hafnium tungsten nickel boride HfWNi2B2 (Pmn2_1) / r²SCAN, with independent particles / film's extinction coefficient k at 193 nm 2.12 / film's refractive index n at 193 nm 2.07 / thickness for an optical density of 3 at 193 nm 50 nm